DFT results

Compound	Space group	Method	Remark	Net magnetic moment [μB per formula unit]
CrV₂TiN₄	#65	r2SCAN meta-GGA	another spin order may be lower	5.64
MnBiLiBr₆	#163	r2SCAN+U+rVV10	-	0.00
Zn₂AcGeSi	#129	r2SCAN+rVV10	-	0.00
TiCoAl	P-62m	DFT (PBEsol)	-	0.07
Sn₃VS₇Se	#156	r2SCAN+rVV10	another spin order may be lower	1.02
Al₃LiNi₁₂	#123	DFT-LDA	another spin order may be lower	2.72
Cu₃EuPb₂Sr₂O₈	#123	r2SCAN+U	-	0.00
Ni₂O₅As	#15	r2SCAN+U	the magnetic order is undecided	3.00
Ni₅Mn	#38	r2SCAN meta-GGA	-	7.18
Hf3Be4C5	R-3m	DFT (PBEsol)	-	0.00
Ba₂MgB₂O₆	#166	r2SCAN+rVV10	-	0.00
IrCa₂Si	#38	r2SCAN meta-GGA	-	0.00
HgSr₄Si	#11	r2SCAN meta-GGA	-	0.00
Pt₃Li₅B	#189	r2SCAN meta-GGA	-	0.00
ScTlSe₂	#166	r2SCAN+rVV10	-	0.00
V₃Sc₂O₈	#2	r2SCAN+U	-	0.00